Simulation summary

## Cs3Sb2Br9 (P-3m1)
r²SCAN+rVV10 results
volume of the conventional unit cell (14 atoms): 513.2 Å³
volume per atom: 36.66 Å³

## silver barium strontium antimonide Ag2BaSrSb2 (P-4m2)
HSE06 results
volume of the conventional unit cell: 202.9 Å³
number of atoms in the cell: 6

## Cd3SSe2 (Imm2)
PBE results
volume of the conventional unit cell (12 atoms): 342.2 Å³
volume per atom: 28.52 Å³

## Sr-Pd-In compound SrPd2In (R-3m)
SevenNet-l3i5 (machine-learned potential) results
volume of the conventional unit cell (hexagonal axes, Z = 3): 290.2 Å³
volume per atom: 24.18 Å³

## Al (Cmcm)
HSE06 results
volume of the conventional unit cell: 69.93 Å³
number of atoms in the cell: 4

## YSc2InN (P4/mmm)
MS-B86bl results
volume of the conventional unit cell: 97.91 Å³
number of formula units Z: 1
volume per atom: 19.58 Å³

## nickel copper arsenide Ni14CuAs (Amm2)
r²SCAN results
volume of the conventional unit cell (32 atoms): 344.6 Å³

## copper iridium sulfide CuIrS2 (C2/m)
r²SCAN results
volume of the conventional unit cell: 267.6 Å³
number of atoms in the cell: 16

## Hf-Ti-Mn-Ru compound HfTiMnRu (F-43m)
r²SCAN results
remark: doubtful
volume of the conventional unit cell: 244.1 Å³
number of formula units Z: 4

## KY2Th6Al14Te2 (R-3m)
r²SCAN results
volume of the conventional unit cell (hexagonal axes): 1889 Å³
number of atoms in the cell: 75

## Ga2AlAs2Sb (Pmn2_1)
PBEsol results
volume of the conventional unit cell (Z = 2): 297.4 Å³

## indium silver oxide In3Ag5O4 (Pm)
PBE results
volume of the conventional unit cell (12 atoms): 223.6 Å³
volume per atom: 18.63 Å³

## Mg-Au-Ag compound Mg2AuAg (P4/mmm)
PBEsol results
volume of the conventional unit cell: 69.71 Å³
number of formula units Z: 1

## ordered InSe0.5S0.5 (R3m)
PBE+D3(BJ) results
volume of the conventional unit cell (hexagonal axes, 12 atoms): 332.4 Å³
volume per atom: 27.70 Å³

## Ac2NOCl (I-4m2)
PBEsol results
volume of the conventional unit cell: 231.6 Å³
number of formula units Z: 2

## Y2Th5O13 (P1)
r²SCAN results
volume of the conventional unit cell: 301.4 Å³
number of formula units Z: 1
volume per atom: 15.07 Å³